Simulation summary

Compound; Space group; Case; Theory; Remark; Result
Rb₂MnCrS₄; Fddd; at 300 K; r2SCAN+rVV10; -; "frequency at which the normalised accumulated lattice thermal conductivity for 100 nm crystallites reaches 50% 77 cm^-1; frequency at which the normalised accumulated lattice thermal conductivity for 100 nm crystallites reaches 90% 182 cm^-1"
Ga₇N₃As₃Sb; Imm2; -1% uniaxial strain along [100]; r2SCAN; -; V/N 18 Å³ per atom
Sr₆GaN₅; P6₃/mcm; at 600 K; r2SCAN; -; "median free path ℓ of the phonons that carry heat 10 nm; median v_g of heat-carrying phonons 2.7 km/s; median heat-carrier lifetime 4.0 ps"
WC-type MoP(101̄0)/monoclinic Ba₃As₁₄(001); -; -; r2SCAN+rVV10; -; "minimum distance across the interface d_min 2.33 Å; potential step due to the interface dipole 0.682 eV"
B₄AsP₃; Pmn2₁; (010) slab; r2SCAN; -; surface ionization potential 5.0 eV
Y₂TaBiO₈; I4̄m2; -; r2SCAN+rVV10; -; calculated bandgap 2.3 eV
karrooite (MgTi2O5); Cmcm; interstitial H; r2SCAN with HSE06 band edges; further charges may be stable; spectral width of the emission at T = 300 K (h⁺ capture, initial q = 0) 0.64 eV
TaMnPd₆; P4/mmm; -; r2SCAN; -; "longitudinal sound velocity v_l (polycrystalline) 5.012 km/s; v_t (polycrystal) 2.683 km/s; θ_D^el 361.2 K"
ordered ZnGa₂.₅Al₂.₅; C2/m; -; r2SCAN; -; "volume-normalised absorption cross-section of a small spherical particle in water over 400–700 nm 3.5 μm²/μm³; volume-normalised absorption cross-section of a small spherical particle in water over 700–1350 nm 1.3 μm²/μm³"
TiVRe₂; Fm3̄m; -; r2SCAN; -; heat of formation -0.5 eV per atom
TiW; P4/nmm; -; r2SCAN; -; "magnetic polarization J 0.26 T; DOS spin polarization at E_F 33 %"
SrPd₂; P6₃/mmc; -; r2SCAN; -; "mean atoms-in-molecules (AIM) charge on Sr 1.33 e; mean atoms-in-molecules (AIM) charge on Pd -0.66 e"
Mn₄GaAlC₂; P6̄m2; -; r2SCAN; -; "mean atoms-in-molecules (AIM) charge on Mn 0.67 e; mean atoms-in-molecules (AIM) charge on Ga -0.30 e; mean atoms-in-molecules (AIM) charge on Al 0.33 e; mean atoms-in-molecules (AIM) charge on C -1.35 e"
Ca₂Au₃Ge; Pmm2; -; r2SCAN; -; "unscreened Drude plasma energy 4.96 eV; lowest principal unscreened plasma frequency 4.61 eV; energy of the lowest-lying plasmon 10.90 eV; Q_LSP (−ε′/ε″) at 633 nm 0.05; absorptance averaged over the solar spectrum in the opaque limit 39 %"
C-type yttrium(III) oxide; -; Y monovacancy next to Si at the Y position; HSE06; -; binding energy E_b (energy released on pairing) for Fermi energy at mid-gap 1.39 eV
LiAu (lithium auride); Fm3̄m; no spin; HSE06; -; heat of formation -0.2 eV per atom
RbK₃Np₂Se₆; C2/m; -; r2SCAN+rVV10; -; "4p-projected electron count per Rb site in the occupied bands 6.0; centre of gravity of the occupied Rb 4p states with respect to the top of the valence band -9.89 eV; 3p-projected electron count per K site in the occupied bands 6.0; centre of gravity of the occupied K 3p states with respect to the top of the valence band -13.43 eV; 6d-projected electron count per Np site in the occupied bands 2.3; 5f-projected electron count per Np site in the occupied bands 3.9"
painite (CaAl₉ZrO₁₅(BO₃)); -; at 600 K; r2SCAN; -; "a-axis κ_ph within one 100 nm crystallite 2.9 W/(m K); lattice thermal conductivity along the b axis within a single 100 nm grain 2.9 W/(m K); intragrain lattice thermal conductivity along c for a grain size of 100 nm 4.5 W/(m K)"
Sr₂AgAl; P2₁/m; (010) slab, 7.0 Å film; HSE12s; -; calculated bandgap 0.0 eV
Mo₂SSeTe₂; P3m1; -; N12-SX; -; calculated minimum direct band gap 0.427 eV
pyrochlore La₂Zr₂O₇(110)/trigonal BaMg₂P₂(0001) interface; -; -; r2SCAN+rVV10 with HSE06 band edges; -; "valence band offset ΔE_v (positive if lower in BaMg₂P₂) -3.06 eV; conduction band offset ΔE_c (positive if lower in BaMg₂P₂) 0.73 eV"
Zr₂TiNb₆; Fmmm; -; AM05; -; calculated bandgap 0.0 eV
La₂ZnNiO₆; R3̄; at 300 K; r2SCAN+U; -; "frequency ω at which the normalized cumulative κ_L reaches 50% 85 cm^-1; frequency ω at which the normalized cumulative κ_L reaches 90% 387 cm^-1"
In₀.₀₆₂₅Al₀.₉₃₇₅As₀.₈₁₂₅P₀.₁₈₇₅/GaAs heterojunction grown on GaAs(001); -; -; HSE06 + SOC; -; "conduction band offset ΔE_c (positive if lower in In₀.₀₆₂₅Al₀.₉₃₇₅As₀.₈₁₂₅P₀.₁₈₇₅) -0.069 eV; valence band offset ΔE_v (positive if lower in GaAs) -0.612 eV; calculated band gap E_g of In₀.₀₆₂₅Al₀.₉₃₇₅As₀.₈₁₂₅P₀.₁₈₇₅ 1.985 eV; calculated band gap E_g of GaAs 1.304 eV"